Computed values

Compound; Space group; Case; Method; Isotropic average of the electron mobility at room temperature [cm² V⁻¹ s⁻¹]; Mean μe in the strained plane at room temperature [cm² V⁻¹ s⁻¹]; out-of-plane electron mobility at room temperature under in-plane strain [cm² V⁻¹ s⁻¹]; one-third of the trace of the hole mobility tensor at room temperature [cm² V⁻¹ s⁻¹]; Average hole mobility in the strained plane at room temperature [cm² V⁻¹ s⁻¹]; out-of-plane hole mobility at room temperature (normal to the strain plane) [cm² V⁻¹ s⁻¹]
trigonal InN₃Sc₂; P-3m1, no. 164; -2.4% biaxial strain parallel to (0001); PBEsol on HSE06 bands with spin–orbit coupling; 257.8; 275.8; 221.8; 285.3; 360.3; 135.3